Simulation summary

a learned potential, quasi-harmonic to first order, at constant pressure, on a structure that the potential relaxed and DFT didn't gives cubic MgPd6HgB in F-43m a MLIP-predicted specific heat at constant pressure at room temperature of 209.7 J/(mol K).
a learned potential, quasi-harmonic to first order, at constant pressure, on a structure that the potential relaxed and DFT didn't gives PrN2 in I4/mmm a MLIP-predicted specific heat at constant pressure at room temperature of 63.0 J/(mol K).
PET-OMAD, quasi-harmonic to first order, at constant pressure (on a structure that the potential relaxed and DFT didn't) gives BeSi2As2 in I41/amd a MLIP-predicted specific heat at constant pressure at room temperature of 102.5 J/(mol K).
a learned potential, quasi-harmonic to first order, at constant pressure, on a structure that the potential relaxed and DFT didn't gives cubic Cs2RbAlF6 in Fm-3m a MLIP-predicted specific heat at constant pressure at room temperature of 224 J/(mol K).
a learned potential, quasi-harmonic to first order, at constant pressure, on a structure that the potential relaxed and DFT didn't predicts that orthorhombic Li2CrO3 in Fddd has a MLIP-predicted specific heat at constant pressure at room temperature of 112.2 J/(mol K).
a learned potential, quasi-harmonic to first order, at constant pressure, on a structure that the potential relaxed and DFT didn't gives trigonal MgZnMo3N5 in P3m1 a MLIP-predicted specific heat at constant pressure at room temperature of 182 J/(mol K).
a learned potential, quasi-harmonic to first order, at constant pressure, on a structure that the potential relaxed and DFT didn't predicts that hexagonal Zr5Hg3N in P6_3/mcm has a MLIP-predicted specific heat at constant pressure at room temperature of 211.5 J/(mol K).
PET-OMAD, quasi-harmonic to first order, at constant pressure (on a structure that the potential relaxed and DFT didn't) gives ZrOsSb in F-43m a MLIP-predicted specific heat at constant pressure at room temperature of 73.2 J/(mol K).
a learned potential, quasi-harmonic to first order, at constant pressure, on a structure that the potential relaxed and DFT didn't gives tetragonal MgIrZn2 in I4/mmm a MLIP-predicted specific heat at constant pressure at room temperature of 95.6 J/(mol K).
a learned potential, quasi-harmonic to first order, at constant pressure, on a structure that the potential relaxed and DFT didn't gives tetragonal Zr11OsSb4 in I422 a MLIP-predicted specific heat at constant pressure at room temperature of 387 J/(mol K).
a learned potential, quasi-harmonic to first order, at constant pressure, on a structure that the potential relaxed and DFT didn't predicts that trigonal CsKBa2Bi2 in P-3m1 has a MLIP-predicted specific heat at constant pressure at room temperature of 150.0 J/(mol K).
a learned potential, quasi-harmonic to first order, at constant pressure, on a structure that the potential relaxed and DFT didn't predicts that orthorhombic TbTeBr in Pnma has a MLIP-predicted specific heat at constant pressure at room temperature of 74.7 J/(mol K).
PET-OMAD, quasi-harmonic to first order, at constant pressure (on a structure that the potential relaxed and DFT didn't) gives tetragonal KBa2SbO in P4/mmm a MLIP-predicted specific heat at constant pressure at room temperature of 130.0 J/(mol K).
a learned potential, quasi-harmonic to first order, at constant pressure, on a structure that the potential relaxed and DFT didn't gives hexagonal Zr5Sn3B in P6_3/mcm a MLIP-predicted specific heat at constant pressure at room temperature of 208.8 J/(mol K).
a learned potential, quasi-harmonic to first order, at constant pressure, on a structure that the potential relaxed and DFT didn't predicts that Na7Pt3 in P63mc has a MLIP-predicted specific heat at constant pressure at room temperature of 246 J/(mol K).
a learned potential, quasi-harmonic to first order, at constant pressure, on a structure that the potential relaxed and DFT didn't gives hexagonal Zr5IrBi3 in P6_3/mcm a MLIP-predicted specific heat at constant pressure at room temperature of 221.4 J/(mol K).
a learned potential, quasi-harmonic to first order, at constant pressure, on a structure that the potential relaxed and DFT didn't predicts that tetragonal Ho2MgZrAs4 in P4/mmm has a MLIP-predicted specific heat at constant pressure at room temperature of 193.6 J/(mol K).
a learned potential, quasi-harmonic to first order, at constant pressure, on a structure that the potential relaxed and DFT didn't gives monoclinic Cs4Sb2S5 in C2 a MLIP-predicted specific heat at constant pressure at room temperature of 268 J/(mol K).
a learned potential, quasi-harmonic to first order, at constant pressure, on a structure that the potential relaxed and DFT didn't predicts that rhombohedral Y2Zn17 in R-3m has a MLIP-predicted specific heat at constant pressure at room temperature of 471 J/(mol K).
a learned potential, quasi-harmonic to first order, at constant pressure, on a structure that the potential relaxed and DFT didn't predicts that cubic Tl2Sr2O3 in I2_13 has a MLIP-predicted specific heat at constant pressure at room temperature of 165.9 J/(mol K).
Experiment gives La2(SO4)3 (C2/c) a heat capacity of 66.9 cal/(mol K) (273 to 373 K). PET-MAD, quasi-harmonic to first order, at constant pressure (on a structure that the potential relaxed and DFT didn't) gives orthorhombic lanthanum sulphate (La2(SO4)3) in C222 a MLIP-predicted specific heat at constant pressure at room temperature of 284 J/(mol K).
PET-OMat, quasi-harmonic to first order, at constant pressure, on a structure that the potential relaxed and DFT didn't predicts that monoclinic TbLuW2C3 in Cm has a MLIP-predicted specific heat at constant pressure at room temperature of 140.7 J/(mol K).
a learned potential, quasi-harmonic to first order, at constant pressure, on a structure that the potential relaxed and DFT didn't predicts that Co2BeSi in Fm-3m has a MLIP-predicted specific heat at constant pressure at room temperature of 82.4 J/(mol K).
a learned potential, quasi-harmonic to first order, at constant pressure, on a structure that the potential relaxed and DFT didn't gives orthorhombic Pt2AlTaO8 in Immm a MLIP-predicted specific heat at constant pressure at room temperature of 210 J/(mol K).
a learned potential, quasi-harmonic to first order, at constant pressure, on a structure that the potential relaxed and DFT didn't predicts that Hf14Sn in R-3 has a MLIP-predicted specific heat at constant pressure at room temperature of 369 J/(mol K).
In the lab, ScPO4 (I41/amd) shows a heat capacity of 93.05 J/(mol K) (298 K). PET-OMAD, quasi-harmonic to first order, at constant pressure (on a structure that the potential relaxed and DFT didn't) gives ScPO4 in Cmcm a MLIP-predicted specific heat at constant pressure at room temperature of 102.6 J/(mol K).
a learned potential, quasi-harmonic to first order, at constant pressure, on a structure that the potential relaxed and DFT didn't gives rhombohedral Dy2Pd3PbBi in R3m a MLIP-predicted specific heat at constant pressure at room temperature of 175.7 J/(mol K).
a learned potential, quasi-harmonic to first order, at constant pressure, on a structure that the potential relaxed and DFT didn't gives hexagonal Zr3Ta2Ir3S in P6_3/mcm a MLIP-predicted specific heat at constant pressure at room temperature of 214.2 J/(mol K).
a learned potential, quasi-harmonic to first order, at constant pressure, on a structure that the potential relaxed and DFT didn't gives orthorhombic Li4MnZr2Br12 in Cmmm a MLIP-predicted specific heat at constant pressure at room temperature of 471 J/(mol K).
a learned potential, quasi-harmonic to first order, at constant pressure, on a structure that the potential relaxed and DFT didn't predicts that cubic TmNiPdSn in F-43m has a MLIP-predicted specific heat at constant pressure at room temperature of 102.8 J/(mol K).
a learned potential, quasi-harmonic to first order, at constant pressure, on a structure that the potential relaxed and DFT didn't predicts that tetragonal Mg2Ir5SiB2 in P4/mbm has a MLIP-predicted specific heat at constant pressure at room temperature of 216 J/(mol K).
a learned potential, quasi-harmonic to first order, at constant pressure, on a structure that the potential relaxed and DFT didn't predicts that LuZrCo2Si6 in Amm2 has a MLIP-predicted specific heat at constant pressure at room temperature of 217 J/(mol K).